crystal & symmetry & functional & lattice thermal conductivity at 300 K from the Slack model [W/(m K)] \\
\hline
PdCuSbS3 & No. 19 & Slack's formula on r²SCAN's elastic constants & 1.09 \\
CdAg2SiTe4 & No. 121 & Slack's formula on r²SCAN+rVV10's elastic constants & 0.7 \\